{"compound": "PtCu", "space_group": "Pm-3m, #221", "method": "PET-OMat-S (machine-learned potential)", "volume of the conventional unit cell [Å³]": 27.46, "number of atoms in the cell": 2}
{"compound": "Sr₂CuO₂F₂", "space_group": "I4/mmm, #139", "method": "GGA-PBEsol", "volume of the conventional unit cell [Å³]": 194.6, "number of formula units Z": 2}